Simulation summary

We ran r2SCAN+rVV10 shifted to the HSE06 gap on Rb3CeDy2S6 (C2/m, no. 12) and found that its long-wavelength index of refraction is 2.00, its electronic dielectric constant is 3.99, its index of refraction n for 589 nm light is 2.05, its static electronic birefringence is 0.076, its birefringence at 589 nm is 0.088 and its V_d is 27.

When C6H8Ag5N3O11S2 (C2/m, no. 12) is calculated with r2SCAN+rVV10 shifted to the HSE06 gap, the long-wavelength index of refraction is 1.91, the electronic dielectric constant is 3.64, the index of refraction n for 589 nm light is 1.97, the static electronic birefringence is 0.108, the birefringence at 589 nm is 0.132 and the V_d is 19.

When C18H18CuN8O16 (P-1, no. 2) is calculated with r2SCAN+rVV10 shifted to the HSE06 gap, the long-wavelength index of refraction is 1.85, the electronic dielectric constant is 3.41, the index of refraction n for 589 nm light is 1.95, the static electronic birefringence is 0.487, the birefringence at 589 nm is 0.614 and the V_d is 9.4.

We ran r2SCAN shifted to the HSE06 gap on Li2PbSiSe3S (Cm) and found that its long-wavelength index of refraction is 2.64, its electronic dielectric constant is 6.98, its index of refraction n for 589 nm light is 2.94, its static electronic birefringence is 0.164, its birefringence at 589 nm is 0.292 and its lowest photon energy with direct absorption coefficient α_dir ≥ 1 μm⁻¹ is 2.65 eV.

When Cs2Ce2US6 (C2/m, no. 12) is calculated with r2SCAN+rVV10 shifted to the HSE06 gap, the long-wavelength index of refraction is 2.00, the electronic dielectric constant is 4.00, the index of refraction n for 589 nm light is 2.08, the static electronic birefringence is 0.160, the birefringence at 589 nm is 0.227 and the lowest photon energy with direct absorption coefficient α_dir ≥ 1 μm⁻¹ is 2.67 eV.

When Na8GeSi6O18 (R-3m, no. 166) is calculated with r2SCAN shifted to the HSE06 gap, the long-wavelength index of refraction is 1.57, the electronic dielectric constant is 2.48, the index of refraction n for 589 nm light is 1.59, the static electronic birefringence is 0.011, the birefringence at 589 nm is 0.011 and the V_d is 71.

When LaAgCdF6 (P42nm, no. 102) is calculated with r2SCAN shifted to the HSE06 gap, the long-wavelength index of refraction is 1.52, the electronic dielectric constant is 2.32, the index of refraction n for 589 nm light is 1.54, the static electronic birefringence is 0.026, the birefringence at 589 nm is 0.027 and the V_d is 63.

When cubic Hf3N4 (I-43d) is calculated with r2SCAN shifted to the HSE06 gap, the long-wavelength index of refraction is 3.03, the electronic dielectric constant is 9.19, the index of refraction n for 589 nm light is 3.22, the lowest photon energy with direct absorption coefficient α_dir ≥ 1 μm⁻¹ is 2.93 eV, the theoretical E_onset − E_g is 0.98 eV and the lowest photon energy with direct absorption coefficient α_dir ≥ 10 μm⁻¹ is 3.61 eV.